Calculated properties

| Formula | Method | Remark | System pressure [GPa] |
|---|---|---|---|
| a-Si–C–N–H (17 at.% Si, 23 at.% C, 18 at.% N and 42 at.% H, density 2.080 g/cm³) | r2SCAN+rVV10 | a learned potential made the glass | 1.3 |
| a-B74O9Si17 (density 2.063 g/cm³) | r2SCAN+rVV10 | a learned potential made the glass | -4.8 |
| a-Si-C (40 at.% C, balance Si, density 2.468 g/cm³) | r2SCAN+rVV10 | a learned potential made the glass | -7.5 |
| a-Si–H (52 at.% Si and 48 at.% H, density 2.115 g/cm³) | r2SCAN+rVV10 | a learned potential made the glass | 8.8 |
| a-Si0.66C0.34 (density 2.531 g/cm³) | r2SCAN+rVV10 | a learned potential made the glass | -5.8 |
| a-C0.59Si0.23N0.18 (density 2.581 g/cm³) | r2SCAN+rVV10 | a learned potential made the glass | -2.4 |
| a-Si–C–N–H (30 at.% Si, 34 at.% C, 19 at.% N and 17 at.% H, density 2.119 g/cm³) | r2SCAN+rVV10 | a learned potential made the glass | -1.8 |
| a-Si–N–H (41 at.% Si, 21 at.% N and 38 at.% H, density 2.170 g/cm³) | r2SCAN+rVV10 | a learned potential made the glass | 3.2 |